Calculated properties

formula; symmetry; method; result
La2RhPdGe4; Amm2; r2SCAN; unit-cell volume (Z = 2) 334.3 Å³
Tl2CaThSe4; P2/m; r2SCAN+rVV10; "volume of the conventional unit cell (8 atoms) 241.4 Å³; volume per atom 30.17 Å³"